* tetragonal antimony (Sb) (P4/mmm, no. 123): MS1 reflectance (589 nm) 95.19 %, extinction coefficient k at 589 nm 5.776, optical constant n at 193 nm 1.147, extinction coefficient k at 193 nm 2.616; vs experimental value: Sb (R-3m): refractive index 3.04 (at 589 nm, bulk metal)